DFT results

barium metaniobate (BaNb₂O₆) (space group C222₁) by DFT-r2SCAN (remark: signs depend on the cell's orientation) => electrons' part of the Pockels coefficient (r63) -0.14 pm/V, electrons' part of the Pockels coefficient (r52) -0.16 pm/V, electrons' part of the Pockels coefficient (r41) -0.15 pm/V